Computed values

a learned potential, harmonic, on a structure that the potential relaxed and DFT didn't gives C1 F1 La1 N2 (No. 194) a lowest optical phonon at Γ (negative if imaginary) by a learned potential of 18 cm⁻¹, a highest phonon at Γ without the LO shift by a learned potential of 2184 cm⁻¹, a lowest phonon among the waves that double the cell (negative if imaginary) by a learned potential of -71 cm⁻¹, a most imaginary phonon (negative, or 0 if there is none) by a learned potential of -79 cm⁻¹ and a top of the phonon spectrum by a learned potential of 2203 cm⁻¹. a learned potential, harmonic, on a structure that the potential relaxed and DFT didn't predicts that Ta1 Te2 (No. 164) has a lowest optical phonon at Γ (negative if imaginary) by a learned potential of 114 cm⁻¹, a highest phonon at Γ without the LO shift by a learned potential of 219 cm⁻¹, a lowest phonon among the waves that double the cell (negative if imaginary) by a learned potential of 25 cm⁻¹, a most imaginary phonon (negative, or 0 if there is none) by a learned potential of -41 cm⁻¹ and a top of the phonon spectrum by a learned potential of 223 cm⁻¹. PET-OMat, harmonic (on a structure that the potential relaxed and DFT didn't) predicts that Ag1 Ba1 Se4 V1 (No. 82) (element: Ba) has a lowest optical phonon at Γ (negative if imaginary) by a learned potential of -27 cm⁻¹, a highest phonon at Γ without the LO shift by a learned potential of 345 cm⁻¹, a lowest phonon among the waves that double the cell (negative if imaginary) by a learned potential of -27 cm⁻¹, a most imaginary phonon (negative, or 0 if there is none) by a learned potential of -27 cm⁻¹ and a top of the phonon spectrum by a learned potential of 357 cm⁻¹. a learned potential, harmonic, on a structure that the potential relaxed and DFT didn't predicts that KIO3 (Pa-3) has a lowest optical phonon at Γ (negative if imaginary) by a learned potential of -79 cm⁻¹, a highest phonon at Γ without the LO shift by a learned potential of 828 cm⁻¹, a lowest phonon among the waves that double the cell (negative if imaginary) by a learned potential of -78 cm⁻¹, a most imaginary phonon (negative, or 0 if there is none) by a learned potential of -79 cm⁻¹ and a top of the phonon spectrum by a learned potential of 832 cm⁻¹. a learned potential, harmonic, on a structure that the potential relaxed and DFT didn't predicts that Ca1 K2 S4 Sn1 (No. 121) has a lowest optical phonon at Γ (negative if imaginary) by a learned potential of 85 cm⁻¹, a highest phonon at Γ without the LO shift by a learned potential of 356 cm⁻¹, a lowest phonon among the waves that double the cell (negative if imaginary) by a learned potential of -57 cm⁻¹, a most imaginary phonon (negative, or 0 if there is none) by a learned potential of -57 cm⁻¹ and a top of the phonon spectrum by a learned potential of 376 cm⁻¹. PET-MAD, harmonic (on a structure that the potential relaxed and DFT didn't) gives C2 Ca1 N2 Ni1 (No. 166) a lowest optical phonon at Γ (negative if imaginary) by a learned potential of 60 cm⁻¹, a highest phonon at Γ without the LO shift by a learned potential of 1935 cm⁻¹, a lowest phonon among the waves that double the cell (negative if imaginary) by a learned potential of -86 cm⁻¹, a most imaginary phonon (negative, or 0 if there is none) by a learned potential of -86 cm⁻¹ and a top of the phonon spectrum by a learned potential of 1935 cm⁻¹. a learned potential, harmonic, on a structure that the potential relaxed and DFT didn't gives Ni2 Pt2 Rh1 Y1 (No. 65) (element: Y) a lowest optical phonon at Γ (negative if imaginary) by a learned potential of 25 cm⁻¹, a highest phonon at Γ without the LO shift by a learned potential of 313 cm⁻¹, a lowest phonon among the waves that double the cell (negative if imaginary) by a learned potential of -28 cm⁻¹, a most imaginary phonon (negative, or 0 if there is none) by a learned potential of -28 cm⁻¹ and a top of the phonon spectrum by a learned potential of 335 cm⁻¹. a learned potential, harmonic, on a structure that the potential relaxed and DFT didn't gives In1 S2 Tl1 (No. 140) (element: Tl) a lowest optical phonon at Γ (negative if imaginary) by a learned potential of 4 cm⁻¹, a highest phonon at Γ without the LO shift by a learned potential of 345 cm⁻¹, a lowest phonon among the waves that double the cell (negative if imaginary) by a learned potential of -4 cm⁻¹ and a top of the phonon spectrum by a learned potential of 345 cm⁻¹.